Simulation summary

At the r2SCAN meta-GGA level, the 193Ir Mössbauer effect in Al2CuIr2MnV2 (#115) shows a mean isomer shift against Ir metal of 1.24 mm/s.